Crystal & Symmetry & Theory & Result \\
\hline
monoclinic Mg$_4$Ag$_3$In$_2$ & C2/m & DFT-r2SCAN & per-atom electron population of the occupied Ag(4d) states 9.8; barycentre of the filled part of the Ag 4d band referenced to the Fermi energy -5.31 eV; per-atom electron population of the occupied In(5s) states 1.6; barycentre of the filled part of the In 5s band referenced to the Fermi energy -5.82 eV; per-atom electron population of the occupied In(5p) states 3.4; barycentre of the filled part of the In 5p band referenced to the Fermi energy -2.79 eV \\
monoclinic FeNi$_2$ & C2/m & DFT-r2SCAN & per-atom electron population of the occupied Fe(3d) states 6.6; barycentre of the filled part of the Fe 3d band referenced to the Fermi energy -3.57 eV; per-atom electron population of the occupied Ni(3d) states 8.8; barycentre of the filled part of the Ni 3d band referenced to the Fermi energy -2.47 eV \\
tetragonal Ti$_4$GaSb & P4/mcc & DFT-r2SCAN & per-atom electron population of the occupied Sb(5s) states 1.5; barycentre of the filled part of the Sb 5s band referenced to the Fermi energy -10.63 eV; per-atom electron population of the occupied Sb(5p) states 3.7; barycentre of the filled part of the Sb 5p band referenced to the Fermi energy -4.23 eV \\
ScZr2Al & I4/mmm & DFT-r2SCAN & per-atom electron population of the occupied Sc(3d) states 1.8; barycentre of the filled part of the Sc 3d band referenced to the Fermi energy -1.27 eV; per-atom electron population of the occupied Zr(4d) states 3.2; barycentre of the filled part of the Zr 4d band referenced to the Fermi energy -1.32 eV; per-atom electron population of the occupied Al(3p) states 2.5; barycentre of the filled part of the Al 3p band referenced to the Fermi energy -2.13 eV \\